Computed values

Crystal & Space group & Theory & Result \\
\hline
Ac1 Ca1 N3 Sn1 & Pmmn, no. 59 & DFT (r2SCAN) & unit cell volume 199.2 Å³; number of formula units Z 2 \\
BaSrF4 & P4/mmm & DFT-PBEsol & volume of the conventional unit cell (6 atoms) 105.4 Å³ \\
Al1 P1 S1 Zn1 & Pmn2₁, no. 31 & hybrid DFT (HSE06) & conventional cell volume 161.6 Å³; number of formula units Z 2; volume per atom 20.20 Å³ \\
Ba3Lu2O6 & I4/mmm & DFT (r2SCAN) & volume of the unit cell 395.6 Å³; number of formula units Z 2 \\